formula  space group  case  method  remark  result
Tl₄SiS₄  No. 9  Br_S, 4a site (0.35, 0.35, 0.63), most favorable growth conditions for the defect  r2SCAN+rVV10 with HSE06 band edges  -  formation energy with Fermi level at valence band top (charge +1) -0.64 eV; formation energy with Fermi level at valence band top (charge -1) 2.98 eV
GaInZnO₄  No. 160  Li_Zn, at the chemical potential limit most favorable to the defect  r2SCAN with HSE06 band edges  -  formation energy with Fermi level at valence band top (charge 0) 2.13 eV; formation energy with Fermi level at valence band top (charge -1) 2.94 eV
beta-LiAsSe₂  -  N_Se, 4a site (0.26, 0.29, 0.28), most favorable growth conditions for the defect  r2SCAN with HSE06 band edges  -  formation energy with Fermi level at valence band top (charge +1) 2.55 eV; formation energy with Fermi level at valence band top (charge 0) 2.71 eV; formation energy with Fermi level at valence band top (charge -1) 3.19 eV
ScVO₈Se₂  No. 14  vanadium self-interstitial, at the chemical potential limit most favorable to the defect  r2SCAN with HSE06 band edges  -  formation energy with Fermi level at valence band top (charge -1) 7.74 eV
ordered SrSe₀.₇₅S₀.₂₅  No. 123  Hᵢ, at the chemical potential limit most favorable to the defect  r2SCAN+rVV10 with HSE06 band edges  -  formation energy with Fermi level at valence band top (charge +1) 0.18 eV; formation energy with Fermi level at valence band top (charge -1) 3.84 eV
ScCuSrSe₃  No. 11  N_Se, site 2e, (x, y, z) = (0.55, 0.25, 0.84), μ limit with the lowest defect E_form  r2SCAN with HSE06 band edges  further charges may be stable  formation energy with Fermi level at valence band top (charge -1) 2.71 eV
Li₃SbO₄  No. 13  Sbᵢ, at the chemical potential limit most favorable to the defect  r2SCAN with HSE06 band edges  further charges may be stable  formation energy with Fermi level at valence band top (charge +5) -9.32 eV; formation energy with Fermi level at valence band top (charge +4) -6.94 eV; formation energy with Fermi level at valence band top (charge +3) -5.13 eV; formation energy with Fermi level at valence band top (charge +1) 3.29 eV
Ba₄O₃  No. 215  F_O, at the chemical potential limit most favorable to the defect  r2SCAN+rVV10 with HSE06 band edges  -  formation energy with Fermi level at valence band top (charge -1) 0.64 eV
γ-Ca₂SiO₄  No. 62  V_Ca, 4a site (0, 0, 0), most favorable growth conditions for the defect  r2SCAN with HSE06 band edges  further charges may be stable  formation energy with Fermi level at valence band top (charge -1) 4.91 eV; formation energy with Fermi level at valence band top (charge -2) 7.31 eV
InLiSe₂  No. 33  V_In, at the chemical potential limit most favorable to the defect  r2SCAN+rVV10 with HSE06 band edges  further charges may be stable  formation energy with Fermi level at valence band top (charge +3) 0.76 eV; formation energy with Fermi level at valence band top (charge +2) 0.83 eV; formation energy with Fermi level at valence band top (charge +1) 1.39 eV; formation energy with Fermi level at valence band top (charge -1) 3.81 eV; formation energy with Fermi level at valence band top (charge -2) 5.48 eV; formation energy with Fermi level at valence band top (charge -3) 7.81 eV
Al3O3N  R-3m  O vacancy, in the growth that favours it most  r2SCAN with HSE06 band edges  -  formation energy with Fermi level at valence band top (charge +2) -3.07 eV; formation energy with Fermi level at valence band top (charge +1) -0.91 eV; formation energy with Fermi level at valence band top (charge 0) 1.67 eV; formation energy with Fermi level at valence band top (charge -1) 7.37 eV; formation energy with Fermi level at valence band top (charge -2) 13.56 eV
SrCa4O5  C2/m  Ca vacancy, site 4i at 0.4 0 0.6, in the growth that favours it most  r2SCAN with HSE06 band edges  -  formation energy with Fermi level at valence band top (charge +2) 3.58 eV; formation energy with Fermi level at valence band top (charge -1) 4.21 eV; formation energy with Fermi level at valence band top (charge -2) 5.67 eV
anatase TiO₂  -  Bi_Ti, at the chemical potential limit most favorable to the defect  r2SCAN with HSE06 band edges  -  formation energy with Fermi level at valence band top (charge +1) -0.08 eV; formation energy with Fermi level at valence band top (charge 0) 2.54 eV; formation energy with Fermi level at valence band top (charge -1) 4.82 eV
stillwellite-type BaBPO₅  -  Oᵢ, at the chemical potential limit most favorable to the defect  r2SCAN with HSE06 band edges  -  formation energy with Fermi level at valence band top (charge +1) 1.95 eV; formation energy with Fermi level at valence band top (charge 0) 2.62 eV; formation energy with Fermi level at valence band top (charge -1) 5.75 eV; formation energy with Fermi level at valence band top (charge -2) 8.59 eV
Al₂Se₃  No. 9  Mn_Al, 4a site (0.03, 0.25, 0.5), most favorable growth conditions for the defect  r2SCAN+rVV10 with HSE06 band edges  -  formation energy with Fermi level at valence band top (charge -1) 1.55 eV; formation energy with Fermi level at valence band top (charge -2) 4.92 eV; formation energy with Fermi level at valence band top (charge -3) 8.30 eV
Zn₃Te₂Se  No. 9  Teᵢ, at the chemical potential limit most favorable to the defect  r2SCAN+rVV10 with HSE06 band edges  further charges may be stable  formation energy with Fermi level at valence band top (charge +2) 2.19 eV; formation energy with Fermi level at valence band top (charge 0) 2.86 eV; formation energy with Fermi level at valence band top (charge -1) 5.05 eV